First-principles data

According to GGA-PBEsol, Rh3Pb2Se2 [R-3m, no. 166] has a conventional cell volume (hexagonal axes, 21 atoms) of 408.2 Å³ and a volume per atom of 19.44 Å³.

At the GGA-PBEsol level, LaTiPt2Ga [I-4m2] shows a unit cell volume (Z = 2) of 194.7 Å³.

At the HSE level, BaSr2Zr2PbO9 [P3m1, no. 156] shows a unit-cell volume (15 atoms) of 219.1 Å³.

At the PET-MAD-S 1.6 (machine-learned potential) level, InNbO4 [Pnc2, no. 30] shows a unit cell volume of 145.8 Å³, a number of atoms in the cell of 12 and a volume per atom of 12.15 Å³.

According to HSE, Cd3HgSb4As3P [R3m, no. 160] has a cell volume V (hexagonal axes) of 902.1 Å³ and a number of formula units Z of 3.

At the r²SCAN level, K2W2O7 [P21/c, no. 14] shows a unit cell volume (Z = 2) of 320.5 Å³.

According to r2SCAN+rVV10, Mg3Sc3Cu2 [P-62m, no. 189] has a unit cell volume (8 atoms) of 160.0 Å³.

At the r²SCAN level, BeTa2O6 [P42/mnm] shows a unit cell volume of 186.8 Å³, a number of formula units Z of 2 and a volume per atom of 10.38 Å³.

According to r²SCAN, Hf2PtPdGe2 [Cm, no. 8] has a volume of the conventional unit cell of 228.0 Å³ and a number of atoms in the cell of 12.

According to r²SCAN, YFe2CP [Cmcm, no. 63] has a unit-cell volume (Z = 4) of 265.8 Å³ and a volume per atom of 13.29 Å³.

According to r2SCAN+D3(BJ)-ATM, CdMgS2 [Pmn21, no. 31] has a unit cell volume of 189.5 Å³ and a number of formula units Z of 2.

According to GGA-PBEsol, Y3NiAg2 [C2/m, no. 12] has a unit cell volume (Z = 2) of 258.3 Å³.

At the PET-OMat-S (machine-learned potential) level, BaGaSi [P-6m2, no. 187] shows a cell volume V (Z = 1) of 81.97 Å³.

At the GGA-PBE level, Ta2N [P-3m1, no. 164] shows a unit cell volume of 40.74 Å³, a number of formula units Z of 1 and a volume per atom of 13.58 Å³.

At the PBE0 level, CaCrO4·H2O [Pbca, no. 61] shows a volume of the unit cell (72 atoms) of 830.2 Å³.

According to PBEsol+D3, K3NaH4 [Pm-3m, no. 221] has a volume of the conventional unit cell (8 atoms) of 158.5 Å³.